Task: estimate the r2SCAN+rVV10 result for Sr2CuO2I2 (I4/mmm, tetragonal) (at T = 300 K).
Answer: force from third-order IFCs as % of that from second-order IFCs at classical thermal displacements 18, percent 4-phonon contribution to τ⁻¹ of heat-carrying phonons 5 and coherence contribution to lattice thermal conductivity in percent 3

Q: What does rev-vdW-DF2 give for Mg3O(OH)4 (P-3m1, trigonal)?
A: The ΔEf is -1.98 eV atom⁻¹.

Task: estimate the r2SCAN+rVV10 shifted to the HSE06 gap result for Sr3TeSe2 (P-3m1, trigonal).
Answer: calculated absorption edge offset above Eg 0.65 eV, photon energy at which the direct absorption coefficient reaches 10 μm⁻¹ 3.56 eV, optical absorption coefficient for vertical transitions at a wavelength of 589 nm 0.00 per μm and photovoltaic efficiency limit of a 0.5 μm film from direct optical transitions 2.2 %

Q: What does r2SCAN+rVV10 with HSE06 band edges give for Cr(111) on a hexagonal MoS2(0001) substrate (remark: this method failed a lab check: a barrier's change between two metals on one substrate)?
A: The Schottky barrier Φn is 0.731 eV and the Schottky barrier Φp is 0.715 eV.

Q: What does GGA-PBEsol give for Cs2SbOF5 (I4mm) (remark: doubtful)?
A: The directionally averaged hole effective mass (harmonic mean) is 3.222 mₑ.

Q: What does r²SCAN give for Ti4CuGa3 (P4/mmm)?
A: The ΔEf is -0.42 eV atom⁻¹.

Q: What does r2SCAN+rVV10 give for Cs2NiP2S6 (P21/c)?
A: The rms displacement of Cs along the a axis at 298 K is 0.167 Å, the u_rms(Cs) along b at 298 K is 0.147 Å, the u_rms of Cs along c at 298 K is 0.156 Å, the rms displacement of Ni along the a axis at 298 K is 0.109 Å, the u_rms(Ni) along b at 298 K is 0.128 Å and the u_rms of Ni along c at 298 K is 0.121 Å.

Q: What does r2SCAN+rVV10 give for a film of RbPrSe2(10-14) on Ga2AsP(112) [zincblende (110)]?
A: The work of separation (WoS) is 0.36 J/m^2, the minimum distance across the interface d_min is 2.54 Å and the interfacial dipole is -1.01 eV.